Simulation summary

Au2PdNa6 [R-3m, #166] by r2SCAN → E_hull 20 meV per atom, cohesive energy 2.13 eV atom⁻¹, DOS at the Fermi level 0.33 per eV per atom, bare linear specific-heat coefficient γb 7.02 mJ/(mol K²), ρ_calc 4.94 g/cm^3, formation energy E_f calculated with spin–orbit coupling (SOC) -0.194 eV atom⁻¹
Au5Cu4Mn [P4/mmm, #123] by r2SCAN → E_hull 17 meV per atom, cohesive energy 3.70 eV atom⁻¹, DOS at the Fermi level 0.30 per eV per atom, bare linear specific-heat coefficient γb 7.2 mJ/(mol K²), ρ_calc 14.42 g/cm^3, formation energy E_f calculated with spin–orbit coupling (SOC) -0.121 eV atom⁻¹